AgBiMo2O8 (I-4m2), electrons; r2SCAN+SOC; highest power factor over relaxation time (300 K): 14 ×10¹⁰ W/(m K² s); highest power factor over relaxation time (600 K): 29 ×10¹⁰ W/(m K² s); highest power factor over relaxation time (900 K): 36 ×10¹⁰ W/(m K² s)
Cu2CdGeTe3S (Cm, No. 8), p-type carriers; HSE06+SOC; highest power factor over relaxation time (with a coefficient of at least 100 microvolt per K, 300 K): 3.4 ×10¹⁰ W/(m K² s); highest power factor over relaxation time (with a coefficient of at least 100 microvolt per K, 600 K): 21 ×10¹⁰ W/(m K² s)
Ba2Mg2As2O (C2/m, No. 12), free carriers (electrons); HSE06+SOC; highest power factor over relaxation time (with a coefficient of at least 100 microvolt per K, 600 K): 8.1 ×10¹⁰ W/(m K² s); highest power factor over relaxation time (with a coefficient of at least 100 microvolt per K, 900 K): 17 ×10¹⁰ W/(m K² s)
BaPdSi (P213), holes; HSE06+SOC; highest power factor over relaxation time (300 K): 1.0 ×10¹⁰ W/(m K² s); highest power factor over relaxation time (600 K): 4.1 ×10¹⁰ W/(m K² s); highest power factor over relaxation time (900 K): 8.8 ×10¹⁰ W/(m K² s)